First-principles data

We ran PET-OMat-S (machine-learned potential) on LiNi2Si (Fm-3m) and found that its unit cell volume (Z = 4) is 168.8 Å³ and its volume per atom is 10.55 Å³.
When Ag7Ga6Te13 (C2) is calculated with DFT (r2SCAN), the unit cell volume is 1597 Å³ and the number of atoms in the cell is 52.
We ran DFT-PBEsol on MgScIr4 (F-43m) and found that its unit cell volume is 390.4 Å³ and its number of formula units Z is 4.
We ran rVV10 on B33 ZrNi (Cmcm) and found that its unit cell volume (8 atoms) is 136.6 Å³.
We ran DFT-PBE on MgMoTeO6 (P21212) and found that its unit cell volume is 257.0 Å³ and its number of formula units Z is 2.
When Rb3Co2ZnF9 (Cm) is calculated with PBE+U, the unit cell volume (Z = 4) is 918.6 Å³.
When zincblende Si0.5Ge0.5 (F-43m) is calculated with DFT-PBEsol, the unit cell volume (8 atoms) is 169.9 Å³ and the volume per atom is 21.24 Å³.
When Ag3Al (Pmm2) is calculated with DFT-PBEsol, the unit cell volume is 65.06 Å³ and the number of formula units Z is 1.
When Rb2Mo3O9(SeO3) (P31c) is calculated with DFT (r2SCAN), the unit cell volume (Z = 2) is 558.0 Å³ and the volume per atom is 15.50 Å³.
We ran r2SCAN+rVV10 on PtSi2P4 (P2/m) and found that its unit cell volume (14 atoms) is 267.0 Å³ and its volume per atom is 19.07 Å³.
When TiAuAl (Cmcm) is calculated with r2SCAN+D3(BJ)+SOC, the unit cell volume is 190.1 Å³ and the number of formula units Z is 4.
When Ru3Co2Al5 (R-3m) is calculated with DFT (r2SCAN), the unit cell volume (hexagonal axes) is 376.0 Å³ and the number of atoms in the cell is 30.
We ran PBE0 on LaNbO4 (I41/a) and found that its unit cell volume is 338.4 Å³ and its number of formula units Z is 4.
When orthorhombic nickel germanide is calculated with PET-OMAD-S (machine-learned potential), the unit cell volume is 104.8 Å³ and the number of atoms in the cell is 8.
When LuTaC2 (R-3m) is calculated with DFT (r2SCAN), the unit cell volume (hexagonal axes) is 149.3 Å³, the number of atoms in the cell is 12 and the volume per atom is 12.44 Å³.
We ran r2SCAN+rVV10 on BaLa2MnSe5 (I4/mcm) and found that its unit cell volume is 984.6 Å³ and its number of formula units Z is 4.
We ran DFT (r2SCAN) on CsKCuPO4 (P2_12_12_1) and found that its unit cell volume (Z = 4) is 546.2 Å³.
We ran r2SCAN+rVV10 on CoTiSe4 (P2/m) and found that its unit cell volume is 122.3 Å³ and its number of formula units Z is 1.
When K2CuAs (Cmcm) is calculated with DFT-PBEsol, the unit cell volume (16 atoms) is 432.4 Å³.
When CuScI3Br (Cm) is calculated with DFT (LDA), the unit cell volume (Z = 2) is 358.0 Å³ and the volume per atom is 29.83 Å³.
When Ba2TaN3 (C2/c) is calculated with HSE06+D3, the unit cell volume (48 atoms) is 925.0 Å³ and the volume per atom is 19.27 Å³.
We ran PET-OMat-S (machine-learned potential) on W2Mo3Ni (Pmmm) and found that its unit cell volume (Z = 1) is 92.23 Å³.
When hexagonal ReB2 (P63/mmc) is calculated with PET-OMAD-S (machine-learned potential), the unit cell volume is 53.81 Å³ and the number of formula units Z is 2.
We ran DFT (r2SCAN) on BST50 (Imm2) and found that its unit cell volume is 249.5 Å³ and its number of atoms in the cell is 20.